Computed values

When Cd3MnTe4 (cadmium manganese telluride) [I-42m] is calculated with r²SCAN+rVV10, the unit-cell volume is 539.0 Å³ and the number of formula units Z is 2.
We ran rVV10 on the Mg-Ti-Au-Cu compound MgTiAuCu [F-43m] and found that its cell volume V (16 atoms) is 262.8 Å³.
We ran r²SCAN on cubic rubidium hexaiodopalladate and found that its cell volume V (Z = 4) is 1453 Å³ and its volume per atom is 40.35 Å³.
We ran GGA-PBE on the Cr-Fe-Ni compound Cr2Fe2Ni [Fmm2] and found that its unit cell volume (Z = 4) is 227.2 Å³ and its volume per atom is 11.36 Å³.
When Ti2Mn3Ge (titanium manganese germanide) [P63/mmc] is calculated with r²SCAN, the cell volume V (12 atoms) is 170.0 Å³.
When face-centered cubic silver is calculated with LDA, the volume of the unit cell (4 atoms) is 64.15 Å³.
When lanthanum hexaboride [Pm-3m] is calculated with GGA-PBE, the unit cell volume is 71.75 Å³ and the number of atoms in the cell is 7.
We ran rMS-RPBEl on LiMgPtAs (lithium magnesium platinum arsenide) [F-43m] and found that its volume of the unit cell (16 atoms) is 246.2 Å³ and its volume per atom is 15.39 Å³.
We ran Tersoff (force field) on germanium [Ia-3] and found that its cell volume V (16 atoms) is 335.7 Å³.
When NaAs (sodium arsenide) [P21/c] is calculated with r²SCAN, the unit cell volume is 374.7 Å³, the number of atoms in the cell is 16 and the volume per atom is 23.42 Å³.
When beta-selenium dioxide is calculated with r²SCAN+rVV10, the volume of the conventional unit cell is 167.2 Å³ and the number of formula units Z is 4.
When the Y-Ir-Pd compound Y3Ir2Pd [P4/mmm] is calculated with r²SCAN, the conventional cell volume is 122.7 Å³ and the number of atoms in the cell is 6.
When the Rh-Au-Zn compound RhAu6Zn12 [R-3m] is calculated with r²SCAN, the cell volume (hexagonal axes, 57 atoms) is 919.4 Å³.
We ran HSE06 on KBiTi2O6 (potassium bismuth titanium oxide) [I4mm] and found that its volume of the unit cell (20 atoms) is 271.2 Å³.
When CsRb2SbF6 [R3] is calculated with PET-MAD-S 1.6 (machine-learned potential), the unit cell volume (hexagonal axes, Z = 3) is 645.1 Å³.
When Sb4S3 [R-3m] is calculated with r²SCAN+D4, the unit cell volume (hexagonal axes, Z = 3) is 559.9 Å³.
When SrCaNI [R-3m] is calculated with BEEF-vdW, the volume of the conventional unit cell (hexagonal axes, Z = 6) is 618.9 Å³.
We ran GGA-PBEsol on 2H-cuprous aluminate [P63/mmc] and found that its unit cell volume is 79.39 Å³ and its number of formula units Z is 2.
When In2TeS4 [C2/m] is calculated with PET-MAD-S 1.6+D3(BJ) (machine-learned potential), the volume of the unit cell (Z = 2) is 359.8 Å³.
We ran r²SCAN on CoInSn2 [Cmcm] and found that its volume of the unit cell is 683.8 Å³, its number of formula units Z is 8 and its volume per atom is 21.37 Å³.
When Zr2VTe4 [C2/m] is calculated with PET-OMat-S (machine-learned potential), the cell volume (14 atoms) is 365.4 Å³.
When TlAg2CuTe2 (thallium silver copper telluride) [P-1] is calculated with r²SCAN+rVV10, the unit cell volume is 299.5 Å³, the number of atoms in the cell is 12 and the volume per atom is 24.96 Å³.
When the Rh-Cu-Pt compound RhCu6Pt [P-6m2] is calculated with GGA-PBEsol, the volume of the unit cell (8 atoms) is 97.29 Å³.
When Ca5Ir2ICl [R3m] is calculated with r²SCAN, the conventional cell volume (hexagonal axes, 27 atoms) is 780.6 Å³.
We ran optB86b-vdW on KNaAuAsO4 [I-4] and found that its cell volume (16 atoms) is 244.9 Å³.
When indium suboxide [Pn-3m] is calculated with GGA-PBEsol, the conventional cell volume (6 atoms) is 131.9 Å³.
When boron nitride [P-6m2] is calculated with r²SCAN+D4, the unit cell volume is 35.60 Å³ and the number of formula units Z is 2.
We ran GGA-PBE on KCrSe2 (potassium chromium selenide) [R3m] and found that its unit-cell volume (hexagonal axes, Z = 3) is 290.8 Å³.
When rutile hafnia is calculated with GGA-PBEsol, the unit cell volume (6 atoms) is 74.02 Å³ and the volume per atom is 12.34 Å³.
When TiO2 [Pmmn] is calculated with r²SCAN, the conventional cell volume is 68.64 Å³, the number of formula units Z is 2 and the volume per atom is 11.44 Å³.
When Na3Li3CoO4 (sodium lithium cobalt oxide) [P63mc] is calculated with PBE+U, the unit cell volume is 245.7 Å³ and the number of atoms in the cell is 22.
We ran r²SCAN on Cu2ZnAlSe4 [I-42m] and found that its cell volume V is 345.3 Å³, its number of formula units Z is 2 and its volume per atom is 21.58 Å³.